Computed values

Calculations on TiRh₂ [Cmmm] (+1% (001) biaxial strain, out-of-plane dimension fixed) with HSE06 yield a lowest zone-center optical phonon frequency (negative if imaginary) of 91.00 cm⁻¹.
Calculations on Sc₂Te [I4/mmm] ((001) biaxial strain, ε = -3%) with PET-OMat-S (machine-learned potential) yield a lowest zone-center optical phonon frequency (negative if imaginary) of 87.40 cm⁻¹.
With r2SCAN, we obtain for PdAu₅ [Cmmm] a lowest zone-center optical phonon frequency (negative if imaginary) of 70.95 cm⁻¹.
Calculations on TiO [P-62m] (+4.5% biaxial strain in the (0001) plane) with GFN1-xTB (tight binding) yield a lowest zone-center optical phonon frequency (negative if imaginary) of 58.30 cm⁻¹.
Calculations on Ca₂Sn₂SbP [P4mm] with PBEsol yield a lowest zone-center optical phonon frequency (negative if imaginary) of 21.72 cm⁻¹, a phonon-limited basal-plane resistivity at room temperature of 22.52 μΩ cm, a c-axis electron-phonon resistivity at room temperature of 156.9 μΩ cm, an electron-phonon coupling parameter of 0.431 and a 300 K electron mean free path of 8.733 nm.
With HSE06, we obtain for Sr₂HfO₄ [Pbam] a lowest zone-center optical phonon frequency (negative if imaginary) of 62.15 cm⁻¹.
With r²SCAN+D3(BJ), we obtain for 3R-WS₂ (uniaxially strained by -1.6% along [11̄00]) a lowest zone-center optical phonon frequency (negative if imaginary) of 300.3 cm⁻¹.
Calculations on BaPdP [P6̄m2] with PET-OMat-S (machine-learned potential) yield a lowest zone-center optical phonon frequency (negative if imaginary) of 87.91 cm⁻¹.